Calculated properties

With DFT-r2SCAN, we obtain for NbC8 in P6/mmm a conventional cell volume of 84.42 Å³ and a number of atoms in the cell of 9. With DFT-PBE, we obtain for cubic Laves phase HfZn2 a cell volume V (Z = 8) of 396.4 Å³ and a volume per atom of 16.52 Å³. Calculations on cubic Laves phase Au2Pb with DFT-PBEsol yield a unit-cell volume (24 atoms) of 502.6 Å³. Calculations on magnesium sesquicarbide in Pnnm with HSEsol yield a unit cell volume (Z = 2) of 123.5 Å³. With DFT-r2SCAN, we obtain for GaCr(BO3)2 in R-3 a unit-cell volume (hexagonal axes, Z = 3) of 258.3 Å³. Calculations on Heusler NbRu2Al with SevenNet-l3i5 (machine-learned potential) yield a volume of the conventional unit cell of 239.2 Å³ and a number of formula units Z of 4. Calculations on lead zirconate in Pnma with DFT-r2SCAN yield a volume of the unit cell of 282.6 Å³ and a number of atoms in the cell of 20. Calculations on ordered MgS0.5Se0.5 in P3m1 with PET-MAD-S 1.6 (machine-learned potential) yield a unit cell volume of 195.9 Å³ and a number of atoms in the cell of 8. With MS-B86bl, we obtain for MgScCu2 in P63/mmc a unit cell volume of 134.3 Å³ and a number of formula units Z of 2. With PET-OMat-S (machine-learned potential), we obtain for NiAgAl6 in P-6m2 a cell volume V (8 atoms) of 131.3 Å³. With DFT-PBEsol, we obtain for CsInSe3 in Cc a cell volume (Z = 4) of 692.2 Å³. Calculations on BAl3Sb2As2 in Amm2 with DFT-r2SCAN yield a volume of the conventional unit cell (Z = 2) of 374.9 Å³. With r2SCAN+rVV10, we obtain for Hg2TaOF5 in P1 a unit-cell volume of 149.0 Å³, a number of formula units Z of 1 and a volume per atom of 16.56 Å³. Calculations on A15 Mo3Al in Pm-3n with DFT-r2SCAN yield a unit cell volume (Z = 2) of 121.3 Å³ and a volume per atom of 15.16 Å³. Calculations on Zr2SeTe3 in P3m1 with optB88-vdW yield a unit cell volume of 184.2 Å³ and a number of formula units Z of 1. Calculations on KZnP in P-6m2 with r2SCAN+rVV10 yield a volume of the unit cell (3 atoms) of 71.55 Å³.